First-principles data

## MnTaO3F (P-1, triclinic)
r2SCAN+U results
abs(m_spin) on Mn (SOC): 4.09 Bohr magnetons

## KCeSe4 (P4/nbm), at 300 K
r2SCAN+rVV10 results
median heat-carrier MFP: 17 nm
median heat-carrier speed: 2.0 km s⁻¹
median heat-carrier lifetime: 8.0 ps

## Y3Ni2Au (P4/mmm, tetragonal)
r²SCAN results
cell volume per atom: 20.4 A^3/atom

## KCaCrBr6 (P-31c, trigonal)
r2SCAN+U+rVV10 results
E_hull: 46 meV/atom
ρ: 3.48 g/cm3

## La6Rh3Te (P21/m, monoclinic)
r²SCAN results
number of electrons in occupied 5d states per La atom: 2.1
occupied La 5d band center relative to the Fermi level: -2.04 eV
number of electrons in occupied 4f states per La atom: 0.2
occupied La 4f band center relative to the Fermi level: -2.25 eV
number of electrons in occupied 4d states per Rh atom: 8.3
occupied Rh 4d band center relative to the Fermi level: -2.76 eV

## Y2NiPtC (P4/mmm, tetragonal)
r²SCAN results
mean atoms-in-molecules (AIM) charge on Y: 1.79 e
mean atoms-in-molecules (AIM) charge on Ni: -0.14 e
mean atoms-in-molecules (AIM) charge on Pt: -1.82 e
mean atoms-in-molecules (AIM) charge on C: -1.62 e

## BaIn4(112) surface (I4/mmm, tetragonal), In-terminated, with BaIn2 beneath
r²SCAN results
outward displacement of the outermost In atoms relative to the slab centre: -0.20 Å

## HgVO3 (P-1, triclinic)
rVV10 results
remark: doubtful
orientationally averaged effective hole mass (harmonic average): 0.950 m₀

## Ni3Pt (Cmmm)
r²SCAN results
electronic density of states N(EF) with SO coupling: 1.22 per eV per atom
cohesive energy per atom with spin-orbit coupling (SOC): 4.78 eV/atom

## ordered AgAlTe0.5Se1.5 (C2, monoclinic), N substituting for Te, in the growth regime where the defect forms most readily
r2SCAN+rVV10 with HSE06 band edges results
formation energy in the 0 charge state with the Fermi level at the valence band maximum: 3.27 eV
formation energy in the -1 charge state with the Fermi level at the valence band maximum: 3.36 eV

## InTi4Se8 (F-43m, cubic)
r²SCAN results
molecular-field ordering temperature: 283 K
Weiss constant θ: 246 K
total magnon bandwidth W_mag: 265 meV
highest magnon speed: 10 km s⁻¹

## Pb5Nb3O12F (P63/m)
HSE results
calculated min. direct gap: 4.70 eV

## ordered Sr0.5Ca0.5F2 (R-3m, rhombohedral)
r²SCAN results
vibrational free energy at 50 K: 44 meV/atom
vibrational free energy at 100 K: 42 meV/atom
vibrational free energy at 200 K: 30 meV/atom
vibrational free energy at 298 K: 8 meV/atom
vibrational free energy at 600 K: -99 meV/atom
vibrational free energy at 1000 K: -300 meV/atom

## Hf2Pd2InBi (I-42d, tetragonal)
r²SCAN results
band gap pressure coefficient: 5.5 meV/GPa
calculated V(dE_g/dV): -0.67 eV
calculated aV (lowest direct gap): -0.67 eV
bulk modulus −V(∂P/∂V): 123 GPa

## orthorhombic PdSi
GGA-PBEsol results
density of states within about 0.2 eV of the Fermi energy: 0.238 states/eV per atom

## YScTe2SeS (P1, triclinic)
HSE results
calculated min. direct gap: 0.64 eV